r2SCAN with HSE06 band edges gives a S antisite on the Se site in Cu2MgSiSeS3 (space group Cm, no. 8) (in the growth that favours it most) a formation energy (EF = Eg/2) of -0.05 eV.
r2SCAN with HSE06 band edges predicts that a vacant O site in K2AgSb3O9 (space group Pn-3, no. 201) (site 12f at 0.61 0.25 0.25, in the growth that favours it most) (remark: further charges may be stable) has a formation energy (EF = Eg/2) of 2.51 eV.
r2SCAN with HSE06 band edges predicts that a H interstitial defect in YSc3O6 (space group Ia-3, no. 206) (in the growth that favours it most) has a formation energy (EF = Eg/2) of 0.94 eV.
r2SCAN with HSE06 band edges predicts that a native Tb interstitial in TbSF (space group P4/nmm, no. 129) (in the growth that favours it most) (remark: further charges may be stable) has a formation energy (EF = Eg/2) of 3.31 eV.
r2SCAN with HSE06 band edges gives a native Sc interstitial in Sc2SeS2 (space group Immm, no. 71) (in the growth that favours it most) (remark: further charges may be stable) a formation energy (EF = Eg/2) of -1.04 eV.
r2SCAN with HSE06 band edges gives a C-on-N substitution in c-zirconium(IV) nitride (in equilibrium with the phases into which the crystal would decompose) a formation energy (EF = Eg/2) of 4.00 eV.
r2SCAN with HSE06 band edges predicts that an In-on-Ge substitution in Rb3AuGe4 (space group Pmmn, no. 59) (site 4e at 0.25 0.64 0.17, in the growth that favours it most) has a formation energy (EF = Eg/2) of 0.57 eV.
r2SCAN with HSE06 band edges predicts that Rb on Bi's site in RbBiCr4O14 (space group P21/c) (in equilibrium with the phases into which the crystal would decompose) (remark: further charges may be stable) has a formation energy (EF = Eg/2) of 2.26 eV.
r2SCAN with HSE06 band edges predicts that a vacant S site in SrCu2GeS4 (space group P3_221, no. 154) (site 6c at 0.04 0.53 0.95, in the growth that favours it most) (remark: further charges may be stable) has a formation energy (EF = Eg/2) of 1.24 eV.
r2SCAN with HSE06 band edges gives a H interstitial defect in brannerite cadmium metavanadate (in the growth that favours it most) a formation energy (EF = Eg/2) of -0.31 eV.
r2SCAN with HSE06 band edges predicts that a Ce-on-Ti substitution in anatase titanium dioxide (in the growth that favours it most) has a formation energy (EF = Eg/2) of 1.95 eV.
r2SCAN with HSE06 band edges gives interstitial H in β-ZnP2 (space group P21/c) (in the growth that favours it most) a formation energy (EF = Eg/2) of 1.75 eV.
r2SCAN with HSE06 band edges predicts that an In-on-Zn substitution in ZnAl2GeN4 (space group I-42m, no. 121) (in equilibrium with the phases into which the crystal would decompose) has a formation energy (EF = Eg/2) of 0.86 eV.
r2SCAN+rVV10 with HSE06 band edges predicts that interstitial S in Cd5TeS4 (space group I-4m2) (in the growth that favours it most) has a formation energy (EF = Eg/2) of 1.63 eV.
r2SCAN with HSE06 band edges gives a Sm-on-Cd substitution in wurtzite-stannite copper cadmium germanium selenide (in the growth that favours it most) (remark: further charges may be stable) a formation energy (EF = Eg/2) of 1.27 eV.
r2SCAN with HSE06 band edges predicts that an O-on-N substitution in Y2(CN2)3 (yttrium carbodiimide) (space group C2/m, no. 12) (site 4i at 0.01 0 0.24, in equilibrium with the phases into which the crystal would decompose) has a formation energy (EF = Eg/2) of 2.06 eV.
r2SCAN with HSE06 band edges predicts that a H interstitial defect in hexagonal gallium(III) sulfide (space group P6_1, no. 169) (in the growth that favours it most) has a formation energy (EF = Eg/2) of 1.12 eV.
r2SCAN with HSE06 band edges predicts that a Tm-on-Cd substitution in Cd2SnSiP4 (space group I-4, no. 82) (site 2c at 0 0.5 0.25, in the growth that favours it most) has a formation energy (EF = Eg/2) of 1.53 eV.
r2SCAN+rVV10 with HSE06 band edges gives a Tb-on-Ag substitution in Ag2In2Te3S (space group C2, no. 5) (in the growth that favours it most) (remark: further charges may be stable) a formation energy (EF = Eg/2) of 2.56 eV.
r2SCAN+rVV10 with HSE06 band edges predicts that Al on Zn's site in ZnBeTe2 (space group Pmn21) (in the growth that favours it most) has a formation energy (EF = Eg/2) of 0.64 eV.
r2SCAN with HSE06 band edges predicts that an Y-on-Ca substitution in Ca2Ge (dicalcium germanide) (space group Fm-3m, no. 225) (in the growth that favours it most) has a formation energy (EF = Eg/2) of -0.26 eV.
r2SCAN with HSE06 band edges predicts that a H interstitial defect in KCuZrSe3 (space group Cmcm, no. 63) (in the growth that favours it most) has a formation energy (EF = Eg/2) of 1.72 eV.
r2SCAN with HSE06 band edges predicts that a H interstitial defect in HgP2 (space group P4_32_12, no. 96) (in the growth that favours it most) has a formation energy (EF = Eg/2) of 1.39 eV.
r2SCAN+rVV10 with HSE06 band edges gives Nb on W's site in WMoS4 (space group Cmm2) (in the growth that favours it most) a formation energy (EF = Eg/2) of -0.49 eV.